Formula; Symmetry; Functional; Remark; Maximum zone-center phonon frequency (no LO-TO splitting) [cm^-1]
La2WN4; Fddd; DFT (PBEsol); without LO-TO splitting; 899
V3In; Cmmm; SevenNet-l3i5 (machine-learned potential); without LO-TO splitting; 258